Simulation summary

Fe6GaSn (P-6m2); N12; cell volume (Z = 1): 99.05 Å³
ordered Sn0.1Si0.4Ge0.5 (Cm); LDA; cell volume: 434.8 Å³; number of atoms in the cell: 20; volume per atom: 21.74 Å³
HgIn2Te4 (P-42m); r2SCAN+D3(BJ); cell volume (7 atoms): 247.7 Å³; volume per atom: 35.38 Å³
C12H14N4O4 (Fdd2); r2SCAN+rVV10; cell volume: 2413 Å³; number of formula units Z: 8
NbPdGe (P63mc); PET-MAD-S 1.6 (machine-learned potential); cell volume (Z = 2): 96.80 Å³; volume per atom: 16.13 Å³
MoZn2Cu (I4/mmm); r²SCAN; cell volume (Z = 2): 110.8 Å³
Cu2ZnSiSe2S2 (Pc); r²SCAN; cell volume (16 atoms): 311.8 Å³; volume per atom: 19.49 Å³
AcFeO3 (Imma); HSE06; cell volume (Z = 4): 251.2 Å³
Pb5V3O12Cl (P63/m); r2SCAN+rVV10; cell volume (42 atoms): 668.2 Å³
AgIn2AsS2 (I-4m2); HSE06; cell volume (Z = 2): 312.4 Å³
Sr2NH (Fd-3m); SevenNet-l3i5+D3(BJ) (machine-learned potential); cell volume: 1228 Å³; number of formula units Z: 16
Na2O (Fm-3m); GGA-PBEsol; cell volume (12 atoms): 169.0 Å³; volume per atom: 14.08 Å³
Y5SbTe4 (I4/mmm); r2SCAN+rVV10; cell volume: 583.2 Å³; number of atoms in the cell: 20
YNiC2 (Amm2); r²SCAN; cell volume (Z = 2): 96.86 Å³
ScPt8P2 (C2/m); r²SCAN; cell volume (Z = 2): 353.1 Å³
Cu6TeS2 (Fd-3m); r2SCAN+rVV10; cell volume (Z = 8): 1159 Å³
Ti10Ga3Sb3 (Fmm2); r²SCAN; cell volume: 1107 Å³; number of formula units Z: 4; volume per atom: 17.29 Å³
Ta8Ni (I4/mmm); r²SCAN; cell volume: 310.0 Å³; number of atoms in the cell: 18
Sc2In2S (R-3m); r²SCAN; cell volume (hexagonal axes): 338.7 Å³; number of formula units Z: 3
W2Ge (P-3m1); LDA; cell volume: 46.58 Å³; number of formula units Z: 1; volume per atom: 15.53 Å³
Rb2HgS2 (Pbcm); r2SCAN+rVV10; cell volume: 664.6 Å³; number of atoms in the cell: 20
MgPbSe2 (R3m); PET-MAD-S 1.6 (machine-learned potential); cell volume (hexagonal axes, Z = 3): 386.1 Å³; volume per atom: 32.17 Å³
Mg3Ga2Te4O18 (P321); r²SCAN; cell volume: 302.1 Å³; number of atoms in the cell: 27
TiMn2 (P63/mmc); revTPSS; cell volume (12 atoms): 146.0 Å³; volume per atom: 12.17 Å³
rock salt LaSe (Fm-3m); rev-vdW-DF2; cell volume: 223.7 Å³; number of formula units Z: 4; volume per atom: 27.96 Å³
TiMo3N4 (P-6m2); PET-OMat-S (machine-learned potential); cell volume: 79.90 Å³; number of atoms in the cell: 8; volume per atom: 9.987 Å³
ScAl2Se4 (P-3m1); r2SCAN+rVV10; cell volume (7 atoms): 169.3 Å³
ZrTaSi (P-62m); HSE06; cell volume: 160.4 Å³; number of atoms in the cell: 9
LiCdAl3Sb4 (P-42m); r2SCAN+rVV10; cell volume: 247.5 Å³; number of atoms in the cell: 9
IrPtSi2 (Pmc21); PET-OMAD-S (machine-learned potential); cell volume (8 atoms): 115.9 Å³; volume per atom: 14.48 Å³
LiMgTi2TaC2O3 (P63mc); r²SCAN; cell volume (20 atoms): 204.2 Å³
mitrofanovite Pt3Te4 (R-3m); GGA-PBE; cell volume (hexagonal axes): 518.1 Å³; number of atoms in the cell: 21